DFT results

Calculations on Hf<sub>2</sub>ZrC<sub>2</sub>N in P-3m1, #164 with PBEsol yield an atomic volume of 12.2 Å³/atom.
Calculations on Sr<sub>2</sub>Ag<sub>2</sub>Al in C2/m, #12 with r2SCAN yield a ħω_p of 2.96 eV, a Fermi-surface rms average of v<sub>F</sub> of 3.97 ×10⁵ m/s, a product of resistivity and mean free path of 24.8 ×10⁻¹⁶ Ω m², a lowest Drude plasma frequency of 2.23 eV, a largest intraband plasma frequency of 3.36 eV and a ρλ along the most favorable axis of 20.1 ×10⁻¹⁶ Ω m².
Calculations on Rb<sub>2</sub>XeF<sub>8</sub> in Imm2, #44 with r2SCAN yield a calculated bandgap energy of 3.57 eV.
With r2SCAN, we obtain for Hf<sub>4</sub>ZnC<sub>2</sub>N in R-3m, #166 a bare conduction-electron plasma energy E<sub>p</sub> of 3.13 eV, an unscreened plasma energy (minimum over polarisation directions) of 2.55 eV, an energy of the lowest plasmon mode of 17.46 eV, a solar absorptance α<sub>s</sub> (opaque) of 50 %, a visible light transmittance of a 10 nm film of 29 % and a hyperbolic window width of 0.00 eV.
With HSE06, we obtain for RbK2ReO4 in No. 82 (-0.8% biaxial strain in the (001) plane) (remark: without LO-TO splitting) a highest-frequency Γ mode without LO–TO splitting of 884 cm-1.
With HSE06, we obtain for Ba<sub>3</sub>In<sub>2</sub>As<sub>4</sub> in C2/m, #12 a calculated bandgap energy of 0.49 eV.
With r2SCAN, we obtain for silver(I) tellurite in P2<sub>1</sub>/c, #14 a calculated a<sub>V</sub> (lowest direct gap) of 1.61 eV and a bulk modulus (K) of 36.9 GPa.
Calculations on dhcp Al in P63/mmc (+0.75% biaxial strain in the (0001) plane) with r2SCAN yield a lattice constant a of 2.839 Å, a unit cell dimension c of 9.229 Å, a mass per unit volume of 2.781 g/cm³, an average nearest-neighbor distance of 2.830 Å, a shortest Al nearest-neighbour distance of 2.830 Å and a maximum first-shell Al–neighbour separation r<sub>max</sub> of 2.839 Å. In experiments on unstrained Al (phase not stated), the density is 2720 kg/m³ (150 K).
With r2SCAN, we obtain for HfAgAuZn in F-43m, #216 an enthalpy of formation of -0.26 eV per atom.
Calculations on C<sub>10</sub>H<sub>10</sub>N<sub>2</sub> in P2<sub>1</sub>, #4 with r²SCAN+rVV10 yield a C 2p electron count per atom (filled states) of 2.8, a C 2p-band center vs. VBM (occupied states) of -5.50 eV, a H 1s electron count per atom (filled states) of 0.7, a H 1s-band center vs. VBM (occupied states) of -6.02 eV, a N 2p electron count per atom (filled states) of 3.4 and a N 2p-band center vs. VBM (occupied states) of -4.33 eV.
Calculations on Cu7Ni4Ti2VO14 in C2/m with r²SCAN+U yield a mass per unit volume of 5.62 g/cm³ and a DOS at the Fermi level of 0.218 per eV per atom.
Calculations on MgCdHf<sub>2</sub>O<sub>6</sub> in Amm2, #38 with r2SCAN yield a direction-averaged hole mass m<sub>h</sub> (harmonic mean) of 0.865 mₑ and a maximum zone-centre vibrational frequency of the computational cell of 700.0 cm-1.